Computed values

Compound, Theory, Remark, Result
"P42/nmc HfO2(100) on P42/nmc ZrO2(100), fit 3", r2SCAN+rVV10, -, work of separation W_sep 3.61 J m-2; d_min (film–substrate) 2.06 Å; interface dipole 0.240 eV
cubic ScPd3(111) on hexagonal Nb2AlC(0001), r2SCAN+rVV10, -, work of separation W_sep 4.41 J m-2; d_min (film–substrate) 2.59 Å; Φ(ScPd3) − Φ(Nb2AlC) -0.21 eV
monoclinic TaSe3(001) on monoclinic HfO2(10-1), r2SCAN+rVV10, this method failed a lab check: work of separation, work of separation W_sep 0.577 J m-2
monoclinic Ga2O3(100) on trigonal Te(10-10), r2SCAN+rVV10, -, work of separation W_sep 0.333 J m-2; d_min (film–substrate) 3.13 Å; interface dipole -0.0714 eV
cubic SrZrO3(110) on monoclinic Cu2SiS3(010), r2SCAN+rVV10, -, work of separation W_sep 1.56 J m-2; d_min (film–substrate) 1.63 Å; interface dipole -1.59 eV
"cubic VRh3(111) on cubic Cu(111), lattice match 2", r2SCAN+rVV10, -, work of separation W_sep 3.90 J m-2; d_min (film–substrate) 2.43 Å; Φ(VRh3) − Φ(Cu) 0.307 eV
cubic CoSi2(111) on rhombohedral NaNO3(0001), r2SCAN+rVV10, this method failed a lab check: work of separation, work of separation W_sep 1.01 J m-2
cubic GaP(100) on monoclinic InGa3N4(010) [wurtzite (11-20)], r2SCAN+rVV10, -, work of separation W_sep 1.72 J m-2; d_min (film–substrate) 1.92 Å; interface dipole -0.208 eV
trigonal PtSe2(0001) on cubic SrHg(111), r2SCAN+rVV10, -, work of separation W_sep 1.00 J m-2; d_min (film–substrate) 2.89 Å; Φ(PtSe2) − Φ(SrHg) 2.41 eV
tetragonal Zr9S2(110) on cubic ZrRh3(110), r2SCAN+rVV10, -, work of separation W_sep 5.38 J m-2; d_min (film–substrate) 2.47 Å; Φ(Zr9S2) − Φ(ZrRh3) -0.944 eV
Pnma Mg2SiO4(010) on F-43m BAs(110), r2SCAN+rVV10, -, work of separation W_sep 1.36 J m-2; d_min (film–substrate) 1.45 Å; interface dipole -1.64 eV
rhombohedral Zr3O(0001) on orthorhombic Cu3Al(001), r2SCAN+rVV10, -, work of separation W_sep 3.65 J m-2; d_min (film–substrate) 2.52 Å; Φ(Zr3O) − Φ(Cu3Al) -0.50 eV